| crystal | symmetry | method | volume [Å³/atom] |
|---|---|---|---|
| F1 Mn1 Na2 O4 P1 | P2_1/c | r2SCAN+U | 12 |
| Ag1 As1 Ba1 Se3 | P2_1/m | SevenNet-l3i5 (machine-learned potential) | 27 |